| Formula | Symmetry | Case | Functional | Result | experimental value |
|---|---|---|---|---|---|
| cubic Au3NbTe4 (gold niobium telluride) | P-43m | - | DFT-LDA | frequency of the lowest Γ-point optical mode (negative values denote imaginary frequencies) 39.55 cm^-1 | - |
| monoclinic InSbSeTe2 | C2/m | +3% uniaxial strain along [010] | MACE-MPA-0+D3(BJ) (machine-learned potential) | volume 29.8 Å3/atom | - |
| cubic Rb2KFeF6 (rubidium potassium iron fluoride) | Fm-3m | - | r2SCAN+U | compression modulus 42 GPa | - |
| rhombohedral Mn3WO6 (manganese tungsten oxide) | R-3 | - | r2SCAN+U+rVV10 | ρ 6.22 g cm⁻³; signed distance to the hull of all other phases (positive above) 22 meV/atom | - |
| ZnV2O6 | Pbcn | - | r2SCAN+U | ρ 4.84 g cm⁻³; signed distance to the hull of all other phases (positive above) 9 meV/atom | ZnV2O6 (C2): density = 4350 kg/m³, or 4.35 g/cm³ |
| RuPt4 | R-3m | - | r2SCAN meta-GGA | E_form 0.00 eV per atom | - |
| triclinic YBO3 | P-1 | - | r2SCAN meta-GGA | mean vibrational wavenumber of the Y sublattice 188 cm^-1; mean vibrational wavenumber of the B sublattice 904 cm^-1; mean vibrational wavenumber of the O sublattice 489 cm^-1 | - |
| SrCu3In3 | Pmmn | - | r2SCAN meta-GGA | L* (CIELAB colour) 81; a* (CIELAB colour) 7; CIELAB b* -1; CIE 1976 a,b chroma 7 | - |